Within HSE, CrTiWN3 (space group P3m1) is found to have a lowest optical phonon at the zone centre (negative if imaginary) of 156.0 cm⁻¹.
LaYCo (space group Immm) (at 8 GPa) was studied in r²SCAN, where its lowest optical phonon at the zone centre (negative if imaginary) equals 59.87 cm⁻¹.